Computed values

[r²SCAN+rVV10] Na3Sr2YbSb2As in Amm2, 121Sb Mössbauer spectrum: Sb isomer shift δ (vs. InSb) = 1.54 mm/s, signed quadrupole coupling constant (QCC) of Sb = 0.51 mm/s, electric field gradient (EFG) Vzz at antimony nuclei = -1.17 ×10²¹ V/m², EFG asymmetry parameter η at the Sb site = 0.89
[DFT (r2SCAN)] CuAu-ordered CuInS2 in P-4m2, (112) surface, ending in S over CuIn: surface energy = 0.52 J m⁻²
[HSE06 + spin-orbit coupling] rhombohedral barium platinum fluoride BaPtF in R-3m: a-axis electrical conductivity per relaxation time σ/τ of the undoped material at 600 K = 0.011 ×10¹⁸ per Ω m s, a-axis electrical conductivity per relaxation time σ/τ of the undoped material at 900 K = 0.20 ×10¹⁸ per Ω m s, intrinsic σ/τ along c at 600 K = 0.0044 ×10¹⁸ per Ω m s, intrinsic σ/τ along c at 900 K = 0.078 ×10¹⁸ per Ω m s
[r²SCAN+U] triclinic Cr2NbV3(PO4)6 in P1: 3d orbital population per Cr atom (occupied states) = 4.3, mean energy of the filled chromium 3d states measured from the valence band edge = -1.89 eV, 4d orbital population per Nb atom (occupied states) = 2.5, mean energy of the filled niobium 4d states measured from the valence band edge = -7.16 eV, 3d orbital population per V atom (occupied states) = 3.0, mean energy of the filled vanadium 3d states measured from the valence band edge = -2.89 eV
[MACE-MPA-0 (machine-learned potential)] rhombohedral tin germanide SnGe3 in R-3m (remark: without LO-TO splitting): highest optical phonon frequency at Γ = 252 cm-1
[DFT (r2SCAN)] tetragonal Cs3SI in P4/nmm: shear modulus of elasticity = 6 GPa, modulus of elasticity in tension = 16 GPa
[r²SCAN+rVV10] Ti3AlC(100) (Pm-3m) grown on YSi2(10-10) (P6/mmm): interface separation energy = 4.13 J m⁻², minimum atom–atom distance between film and substrate = 2.57 angstrom, contact potential difference Φ(film) − Φ(substrate) = -0.13 eV
[DFT (r2SCAN)] MnCrB in I4/mcm, random alloy: ΔH_mix = 7.6 meV per atom, regular-solution coefficient of the mixing energy = 0.045 eV per shared site, ρ = 6.97 g/cc, volume expansion relative to Vegard's rule = 1.6 %
[DFT (r2SCAN)] Li2PdPtH6 in R-3: mean imaginary dielectric constant ε₂ due to interband transitions at wavelengths of 800 to 2500 nm = 17
[hybrid DFT (HSE06)] alpha-BaHf(PO4)2: ε(0) = 15.1
[r²SCAN+rVV10] Hf2Si(001) (I4/mcm) grown on C(100) (Fd-3m): minimum atom–atom distance between film and substrate = 2.10 angstrom
[r²SCAN+U] MgMnF5 in P-1: elastic constant C11 = 102 GPa, elastic constant C12 = 54.9 GPa, elastic constant C13 = 26.5 GPa, elastic constant C22 = 129 GPa, elastic constant C23 = 48.3 GPa, elastic constant C33 = 86.8 GPa
[r²SCAN+U] triclinic KMg2FeAlSi3O12 in P1: density of states effective mass for electrons = 11 m₀, effective density of states in the conduction band at room temperature = 9.5e+20 cm^-3, separation between the lowest conduction band and the next one of the same spin = 0.89 eV, hole effective mass mp* = 4.5 m₀, mdh* = 11 m₀, effective valence band density of states (300 K) = 8.9e+20 cm^-3
[DFT (r2SCAN)] tetragonal strontium yttrium sulfide SrYS2 in P4/mmm: 4d orbital population per Y atom (occupied states) = 2.1, 3p orbital population per S atom (occupied states) = 5.0, barycentre of the filled part of the S 3p band referenced to the Fermi energy = -4.84 eV
[r²SCAN+U] orthorhombic barium dysprosium iron oxide BaDyFe2O5 in Pmma: largest local spin moment inside an atomic sphere, neglecting 4f moments = 3.73 Bohr magnetons
[r²SCAN+rVV10 shifted to the HSE06 gap] monoclinic Li2UGeTe4 in P2/m: calculated E_onset − Eg = 0.39 eV, absorption threshold for vertical transitions at α = 10 μm⁻¹ = 1.88 eV, 589 nm absorption coefficient due to k-conserving transitions = 12 per μm, limiting efficiency of a 0.5-micrometre-thick solar cell based on the direct absorption spectrum = 21.9 %
[PET-OMat-S (machine-learned potential)] SrPt2Zn3 in Cmcm: heat of formation = -0.62 eV per atom
[r²SCAN with HSE06 band edges] monoclinic yttrium phosphide YP5 in P21/m, P-site S, Wyck. 4f, x/a = 0.29, y/b = 0.53, z/c = 0.4 (remark: further charges may be stable): trap level Et − Ev (0/+) = 0.67 eV, trap depth Ec − Et (0/+) = 0.04 eV
[hybrid DFT (HSE06)] 4H-SiC, complex formed by antisite Si on the C sublattice and Si-site Sc: Eb (energy released on pairing) for EF at midgap = -0.26 eV, Eb (energy released on pairing) for EF at the CBM = -0.26 eV, Eb (energy released on pairing) for neutral pair from neutral constituents = 0.69 eV
[DFT (r2SCAN)] Mn5Sb in Cmmm: CIELAB lightness L* = 74, CIELAB red-green coordinate a* = 1, CIELAB yellow-blue coordinate b* = 2, CIE 1976 a,b chroma = 2
[DFT (r2SCAN)] Y4N2S3 in Pnnm: electron effective mass m* = 1.00 m₀
[r²SCAN + spin-orbit coupling] BaAgF5 in P-1 (remark: The undoped crystal's own electrons and holes change the coefficient by 10 μV/K or more up to 10¹⁸ per cm³ at 900 K, and the second set's often at heavier doping and lower temperature too. Those values hang on the gap, and on giving electrons and holes the same relaxation time. r2SCAN usually makes a gap too narrow. HSE06 gives these bands a gap of 2.98 eV): ratio of electrical conductivity to relaxation time along the highest-conductivity axis at 900 K without doping = 0.0034 ×10¹⁸ per Ω m s, σ2/τ (undoped, 900 K) = 0.00059 ×10¹⁸ per Ω m s, relaxation-time-normalized conductivity at 900 K (undoped, third-highest principal value) = 0.00032 ×10¹⁸ per Ω m s
[r²SCAN shifted to the HSE06 gap] monoclinic SrV2TeO8 in C2/m: static refractive index n(0) = 2.18, ε_inf = 4.76, RI at 589 nm = 2.34, optical birefringence (λ → ∞) = 0.077, refractive-index anisotropy at 589 nm = 0.148, Abbe number (νd) = 7.4
[r²SCAN and PBEsol+U] rhombohedral cobalt gallium vanadium selenide CoGaV3Se8 in R3m (remark: signs depend on the cell's orientation): piezoelectric constant d15 = -2.7 pC/N, piezoelectric constant d22 = -0.5 pC/N, piezoelectric constant d31 = -0.1 pC/N, piezoelectric constant d33 = 1.0 pC/N
[r²SCAN+rVV10] trigonal AlGeSe3 in P-31m, at 300 kelvin: median group speed of heat-carrying modes in the direction of poorest heat conduction = 1.7 km s⁻¹, median lifetime of the phonons responsible for heat conduction along the hardest heat-flow direction = 55 ps
[DFT (r2SCAN)] monoclinic actinium scandium indium oxide Ac2ScInO6 in P21/c: convex hull distance ΔE_hull = 0.0 meV per atom, cohesive energy = 6.36 eV per atom, ρ = 8.24 g/cc, heat of formation with spin-orbit effects included = -3.304 eV per atom
[DFT (r2SCAN)] cubic Ga4As3N in P-43m: bulk modulus B = 88 GPa
[r²SCAN+rVV10] orthorhombic lanthanum telluride LaTe3 in Cmcm: absorption cross section per unit volume of a small sphere in water from 400 to 700 nm = 26 μm²/μm³, absorption cross section per unit volume of a small sphere in water from 700 to 1350 nm = 1.9 μm²/μm³
[DFT (r2SCAN)] tetragonal Pd5Ga2Sn intermetallic in I4/mcm: interband contribution to ε2 at 0.5 eV = 54, interband contribution to ε2 at 0.75 eV = 38, interband contribution to ε2 at 1 eV = 30, interband contribution to ε2 at 1.25 eV = 17, interband contribution to ε2 at 1.5 eV = 14, interband contribution to ε2 at 2 eV = 23
[hybrid DFT (HSE06)] monoclinic HfO2, complex formed by Li in an interstitial position and O-site C (remark: the host may rearrange around C_O–Li_i(+7); C_O–Li_i(+7) may not be converged; shallow levels aren't counted): maximum stable charge = 7 e
[PBEsol+SOC] In2MnZnF6 in Fm-3m (remark: doubtful): electron effective mass m* = 0.44 m₀
[DFT (r2SCAN)] ScIrSn in P63/mmc: DOS at the Fermi level = 0.40 per eV per atom